First-principles data

kalsilite (KAlSiO4) (P63)
functional: DFT-r2SCAN
volumetric mass density: 2.61 g/cc
energy above the convex hull of competing phases: -52 meV/atom
cohesive energy per atom: 5.95 eV atom⁻¹
lab value: density = 2.6 g/cm³ (kalsilite)

MnPtAsO6 (C2/c)
functional: r2SCAN+U
magnetization M: 0.4 μB/atom

Ba7Ge(BO3)6 (R-3)
functional: DFT-HSE06
computed E_g: 5.8 eV

ZnB2Se4 (Pc), (100) facet
functional: r2SCAN+rVV10
remark: may be polar
E_surf: 0.6 J/m²

MgBrAt (C2/m), sheet, 2 layers
functional: HSEsol
valence band maximum below the vacuum level: 6.4 eV

Ba4Nb2O9 (P63/m), Cl on O's site, site 12i at 0.11 0.36 0.61
functional: r2SCAN with HSE06 band edges
trap level E_t − E_v (0/+): 3.72 eV
trap level E_t − E_v (-/0): 4.14 eV

Nb3Mo5 (Im-3m)
functional: DFT-r2SCAN
resistivity ρ at 300 K: 5 uOhm cm

Zr6ReOs2 (I4/mcm), (102) facet
functional: DFT-r2SCAN
electron work function: 3.8 eV

Li3FeAl2O6 (C2/m)
functional: r2SCAN+U
electron effective mass m_n* (density of states): 11 m_e
conduction-band effective DOS at room temperature: 9.4e+20 cm^-3
energy distance to the next-lowest conduction band with the same spin orientation: 0.00 eV
hole effective mass m_h*: 7.1 m_e
m_dh*: 17 m_e
effective valence band density of states (300 K): 1.7e+21 cm^-3

KTiS2 (R-3m)
functional: DFT-r2SCAN
unscreened plasma frequency: 1.49 eV
v_F,rms: 2.51 ×10⁵ m/s
ρ_0λ product: 56.5 ×10⁻¹⁶ Ω m²
minimum unscreened plasma frequency: 0.02 eV
maximum plasma energy ħω_p: 1.83 eV
product of resistivity and electron mean free path along the most favourable axis: 37.7 ×10⁻¹⁶ Ω m²

Rb2GeO2S (P-1)
functional: DFT-r2SCAN
electron effective mass m_n* (density of states): 0.42 m_e
conduction-band effective DOS at room temperature: 6.9e+18 cm^-3
E_CB2 − E_CB1: 1.70 eV
hole effective mass m_h*: 8.0 m_e
m_dh*: 8.7 m_e
effective valence band density of states (300 K): 6.4e+20 cm^-3

Li2HgSnTe4 (I-42m), temperature: 600, bands: hse06, carriers: electrons, doping: 19
functional: r2SCAN's bands fitted to HSE06's (with spin-orbit coupling)
E_g used (HSE06+SOC): 1.07 eV